DFT results

compound	space group	method	volume of the conventional unit cell (Z = 4) [Å³]	volume per atom [Å³]
BaLaI₅	No. 15	r2SCAN	1150	41.07